Computed values

compound & symmetry & theory & result & measured \\
\hline
NbRh5Ti6 & Immm, #71 & DFT (r2SCAN) & convex hull distance ΔE_hull 0.0 meV per atom; cohesive energy per atom 5.87 eV atom⁻¹; density of states at the Fermi level 0.59 per eV per atom; bare Sommerfeld coefficient 16.8 mJ/(mol K²); calculated density 8.27 g/cm3 & - \\
HPPd2Pu & Cmcm, #63 & DFT (r2SCAN) & convex hull distance ΔE_hull 42 meV per atom; cohesive energy per atom 4.18 eV atom⁻¹; density of states at the Fermi level 0.68 per eV per atom; bare Sommerfeld coefficient 7.95 mJ/(mol K²); calculated density 10.77 g/cm3; formation energy E_f calculated with spin–orbit coupling (SOC) -0.735 eV atom⁻¹ & - \\
palladium disulfide (PdS2) & Pnnm, #58 & DFT (r2SCAN) & convex hull distance ΔE_hull 87 meV per atom; cohesive energy per atom 3.59 eV atom⁻¹; density of states at the Fermi level 0.48 per eV per atom; bare Sommerfeld coefficient 3.39 mJ/(mol K²); calculated density 5.31 g/cm3 & PdS2 (orthorhombic, Pbca): density = 4.71 g/cm³ \\
Ga3ScTi5 & P63/mcm, #193 & DFT (r2SCAN) & convex hull distance ΔE_hull 46 meV per atom; cohesive energy per atom 4.43 eV atom⁻¹; density of states at the Fermi level 0.76 per eV per atom; bare Sommerfeld coefficient 16.02 mJ/(mol K²); calculated density 5.43 g/cm3 & - \\
Ba2Ga2Zn3 & C2/m, #12 & DFT (r2SCAN) & convex hull distance ΔE_hull 71 meV per atom; cohesive energy per atom 2.35 eV atom⁻¹; density of states at the Fermi level 0.64 per eV per atom; bare Sommerfeld coefficient 10.50 mJ/(mol K²); calculated density 5.44 g/cm3 & - \\
ScIrSn2 & Cmcm & DFT (r2SCAN) & convex hull distance ΔE_hull 84 meV per atom; cohesive energy per atom 4.98 eV atom⁻¹; density of states at the Fermi level 0.39 per eV per atom; bare Sommerfeld coefficient 3.72 mJ/(mol K²); calculated density 9.65 g/cm3; formation energy E_f calculated with spin–orbit coupling (SOC) -0.552 eV atom⁻¹ & - \\
Ca4H12Rh3 & Im-3m, #229 & DFT (r2SCAN) & convex hull distance ΔE_hull 0.0 meV per atom; cohesive energy per atom 3.45 eV atom⁻¹; density of states at the Fermi level 0.13 per eV per atom; bare Sommerfeld coefficient 5.7 mJ/(mol K²); calculated density 4.18 g/cm3 & - \\
Fe3Ni4Zn & Pmmm & DFT (r2SCAN) & convex hull distance ΔE_hull 47 meV per atom; cohesive energy per atom 4.36 eV atom⁻¹; density of states at the Fermi level 0.54 per eV per atom; bare Sommerfeld coefficient 10.16 mJ/(mol K²); calculated density 8.55 g/cm3 & - \\
In5NdRh & P4/mmm, #123 & DFT (r2SCAN) & convex hull distance ΔE_hull 0.0 meV per atom; density of states at the Fermi level 0.26 per eV per atom; bare Sommerfeld coefficient 4.34 mJ/(mol K²); calculated density 8.30 g/cm3 & - \\
Ag6F12Ir & R-3, #148 & DFT (r2SCAN) & convex hull distance ΔE_hull 0.0 meV per atom; cohesive energy per atom 3.22 eV atom⁻¹; density of states at the Fermi level 0.39 per eV per atom; bare Sommerfeld coefficient 17.3 mJ/(mol K²); calculated density 6.26 g/cm3; formation energy E_f calculated with spin–orbit coupling (SOC) -1.395 eV atom⁻¹ & - \\
Ag2Pd4Pt3 & C2/m, #12 & DFT (r2SCAN) & convex hull distance ΔE_hull 68 meV per atom; cohesive energy per atom 4.35 eV atom⁻¹; density of states at the Fermi level 1.31 per eV per atom; bare Sommerfeld coefficient 27.90 mJ/(mol K²); calculated density 14.6 g/cm3; formation energy E_f calculated with spin–orbit coupling (SOC) 0.007 eV atom⁻¹ & - \\
Ru3Pt5 & P4/mmm & DFT (r2SCAN) & convex hull distance ΔE_hull 51 meV per atom; cohesive energy per atom 5.89 eV atom⁻¹; density of states at the Fermi level 1.19 per eV per atom; bare Sommerfeld coefficient 22.48 mJ/(mol K²); calculated density 18.15 g/cm3; formation energy E_f calculated with spin–orbit coupling (SOC) 0.024 eV atom⁻¹ & - \\
FeNi5 & C2/m, #12 & DFT (r2SCAN) & convex hull distance ΔE_hull 41 meV per atom; cohesive energy per atom 4.70 eV atom⁻¹; density of states at the Fermi level 0.87 per eV per atom; bare Sommerfeld coefficient 12.36 mJ/(mol K²); calculated density 9.01 g/cm3 & - \\
Mg4Pd3Cu & R-3m & DFT (r2SCAN) & convex hull distance ΔE_hull 20 meV per atom; cohesive energy per atom 3.43 eV atom⁻¹; density of states at the Fermi level 0.33 per eV per atom; bare Sommerfeld coefficient 6.24 mJ/(mol K²); calculated density 6.37 g/cm3 & - \\
Pd6SbZn & P4/mmm, #123 & DFT (r2SCAN) & convex hull distance ΔE_hull 37 meV per atom; cohesive energy per atom 3.94 eV atom⁻¹; density of states at the Fermi level 0.71 per eV per atom; bare Sommerfeld coefficient 13.44 mJ/(mol K²); calculated density 11.15 g/cm3; formation energy E_f calculated with spin–orbit coupling (SOC) -0.363 eV atom⁻¹ & - \\
ordered SrPdGa0.5Al0.5 & Ibam, #72 & DFT (r2SCAN) & convex hull distance ΔE_hull 72 meV per atom; cohesive energy per atom 3.68 eV atom⁻¹; density of states at the Fermi level 0.56 per eV per atom; bare Sommerfeld coefficient 3.96 mJ/(mol K²); calculated density 5.56 g/cm3 & - \\